Simulation summary

Task: estimate the vdW-DF3-opt2 result for ZrMo₂O₈ (C2/m, no. 12).
Answer: crystallographic density D_x 4.19 g/cm³ and formation energy with respect to competing phases 21 meV per atom
Experimentally, ZrMo2O8 (monoclinic, C2/c) has a density of 4.771 g/cm³ (powder, X-ray density, X-ray diffraction).

Q: What does r2SCAN meta-GGA give for Pt₃Ag₇ (C2/m, no. 12)?
A: The Pt 5d partial density of states at the Fermi level per eV per Pt atom is 0.38 and the Ag 4d partial density of states at the Fermi level per eV per Ag atom is 0.064.

Task: estimate the PET-OMAD-S (machine-learned potential) result for Cd₂SnSe₃S (Cc, no. 9).
Answer: isotropic shear modulus μ (Hill approximation) 11.88 GPa, E_VRH 30.84 GPa, highest phonon frequency at q = 0 for the cell used in the calculation 326.2 cm⁻¹, energy difference ΔE with respect to the P1 ordered configuration 67.92 meV per atom, Poisson's ratio ν_H in the Hill approximation 0.298 and longitudinal sound velocity v_l (polycrystalline) 2.795 km/s

Task: estimate the r²SCAN+U result for TiNbO₄ (P1̄, no. 2).
Answer: average electron effective mass 1.90 m_0

Task: estimate the r2SCAN meta-GGA result for WAlGe (P3₂12, no. 153).
Answer: lightness in the CIE L*a*b* color space 73, color coordinate a* 2, b* -1 and CIELAB chroma 2

Q: What does r2SCAN meta-GGA give for Sc₅Ga (Cmmm, no. 65)?
A: The single-crystal elastic constant C11 is 96.3 GPa, the single-crystal elastic constant C12 is 43.9 GPa, the single-crystal elastic constant C13 is 46.1 GPa, the single-crystal elastic constant C22 is 105 GPa, the single-crystal elastic constant C23 is 43.7 GPa and the single-crystal elastic constant C33 is 96.2 GPa.

Task: estimate the MACE-MPA-0+D3(BJ) (machine-learned potential) result for Na₂MnSiSe₄ (P4̄, no. 81) (remark: doubtful: it relaxed to a cell whose proportions differ from the given one's by over 8%).
Answer: formation energy from the elements -0.79 eV per atom

Q: What does HSE06 hybrid DFT give for the (001) surface of BaP2O6 (P212121) (ending in O over O and P, from the bulk band edges)?
A: The surface ionization energy is 8.52 eV.

Task: estimate the HSE06 hybrid DFT result for Ca₂TiSnSi₂O₁₀ (P1̄, no. 2).
Answer: V/N 11.9 Å^3/atom

Q: What does HISS give for La₂TiNbGe₂ (P4̄m2, no. 115) (+2% equibiaxial strain in (001))?
A: The minimum optical phonon frequency ω_min at the Γ point (imaginary modes negative) is 82.50 cm⁻¹.

Q: What does RPBE give for a (110)-oriented LaNi₄Si surface (Cmmm, no. 65)?
A: The RPBE molecular adsorption energy of N₂ is -1.03 eV.

Task: estimate the RPA+ on r²SCAN's orbitals result for migration of the argon interstitial in rutile GeO₂ (q=0) (remark: this method missed its lab check).
Answer: barrier height for migration in the [0 0 1] direction 0.18 eV

Task: estimate the r²SCAN+rVV10 result for CsCuUS₃ (Cmcm, no. 63).
Answer: absolute value of the nuclear quadrupole coupling constant of copper 4.13 MHz and highest-frequency Cu NQR line 2.08 MHz

Q: What does r²SCAN+rVV10 with HSE06 band edges give for Br_Se in orthorhombic Sb₂Se₃ (Pnma, no. 62) (4c site at fractional coordinates (0.21, 0.25, 0.31), growth optimized for forming this defect)?
A: The formation energy at the VBM for charge state +1 is -0.47 eV and the formation energy at the VBM for charge state -1 is 1.85 eV.

Task: estimate the r²SCAN+rVV10 result for a (100)-oriented BaGeS₃ surface (P2₁/c, no. 14) (outermost layer S, subsurface Ba).
Answer: surface energy averaged over both terminations 0.37 J m-2, filled surface-state level above E_v 0.21 eV and azimuthally averaged mean surface stress (tensile > 0) 0.5 N/m

Q: What does HSE06, corrected for spin-orbit coupling give for CsSbSe₂ (P2₁/c, no. 14)?
A: The formation energy from the elements is -0.78 eV per atom.